AuYb in #221 by DFT (r2SCAN) (remark: metallic, and in good metals electrons carry most of the heat) → Pugh's ductility index (B/G) 2.56, compressional wave velocity 2.88 km/s, shear-wave speed c_s 1.46 km/s, v_m 1.63 km/s, Debye temperature 172 K, minimum lattice contribution to the thermal conductivity 0.40 W/(m·K)
Y3InC3 in Pmma by DFT (r2SCAN) → density of states at the Fermi level 0.28 per eV per atom
GaNiCoTi in #216 by hybrid DFT (HSE06) → calculated E_g (one spin channel) 1.28 eV
PtRuTa2 in #139, Pt_Ta^{0} defect, supercell size: 32 atoms, reference: pure elements by r²SCAN+SOC (remark: doubtful: it includes the strain energy of another functional's geometry) → ΔE_f -0.4 eV
TaTe4I in #2 by r²SCAN+rVV10 → number of electrons in occupied 5d states per Ta atom 4.1, number of electrons in occupied 5s states per Te atom 1.9, tellurium 5s band centre (filled states only, valence band top at zero) -10.97 eV, number of electrons in occupied 5p states per Te atom 4.0, tellurium 5p band centre (filled states only, valence band top at zero) -2.75 eV, number of electrons in occupied 5p states per I atom 5.3
Péligot's salt (potassium trioxochlorochromate), electron transport by HSE06 + spin-orbit coupling (remark: The electrons are so heavy that they may hop rather than move in bands, which the calculation assumes) → absolute Seebeck coefficient S(T = 900 K) at doping level N = 1e+18 cm⁻³ -859 μV/K, absolute Seebeck coefficient S(T = 900 K) at doping level N = 1e+19 cm⁻³ -661 μV/K, absolute Seebeck coefficient S(T = 900 K) at doping level N = 1e+20 cm⁻³ -462 μV/K, absolute Seebeck coefficient S(T = 900 K) at doping level N = 1e+21 cm⁻³ -265 μV/K
Ir5Ta4P5 in #82 by DFT-PBEsol → volume 18 A^3/atom
Ca2SrBN3 in #123 by DFT (r2SCAN) → E_hull 44 meV per atom, energy of cohesion 4.96 eV per atom, density 3.31 g/cc
amorphous Sn80In12W8 oxide by r²SCAN+rVV10 (remark: a learned potential made the glass) → average Born effective charge of In 3.52 e, average Born effective charge of O -2.08 e, average Born effective charge of Sn 4.17 e, average Born effective charge of W 5.70 e
Hf3ZrAs2P2 in P3m1 by DFT (r2SCAN) (remark: metallic, and in good metals electrons carry most of the heat) → Pugh's ductility index (B/G) 1.67, compressional wave velocity 5.26 km/s, shear-wave speed c_s 3.04 km/s, v_m 3.37 km/s, Debye temperature 377 K, minimum lattice contribution to the thermal conductivity 0.89 W/(m·K)
ZnBeTe2 in Pmn21 by hybrid DFT (HSE06) → calculated minimum direct band gap 2.67 eV, calculated band gap in the presence of spin-orbit coupling 2.30 eV, calculated minimum direct band gap with spin-orbit coupling 2.42 eV
Na2Cd3(P2O7)2 in P-1, holes by r²SCAN + spin-orbit coupling (remark: The holes are so heavy that they may hop rather than move in bands, which the calculation assumes) → absolute Seebeck coefficient S(T = 900 K) at doping level N = 1e+18 cm⁻³ 828 μV/K, absolute Seebeck coefficient S(T = 900 K) at doping level N = 1e+19 cm⁻³ 630 μV/K, absolute Seebeck coefficient S(T = 900 K) at doping level N = 1e+20 cm⁻³ 432 μV/K, absolute Seebeck coefficient S(T = 900 K) at doping level N = 1e+21 cm⁻³ 235 μV/K